Compound & Space group & System & Method & Remark & Maximum zone-center phonon frequency (no LO-TO splitting) [1/cm] \\
\hline
Nb-1212 (Sr₂GdCu₂NbO₈) & I4/mcm & - & r2SCAN+U & without LO-TO splitting & 856 \\
CrSnF₄ & C2/c & - & r2SCAN+U & without LO-TO splitting & 500 \\
Cu7Al & Fm-3m & on the lattice of Rh7Al & r2SCAN & without LO-TO splitting & 231 \\
ordered HgS₀.₂Se₀.₂Te₀.₆ & R3m & uniaxial strain ε = -2% along [0001] & PBEsol & without LO-TO splitting & 243 \\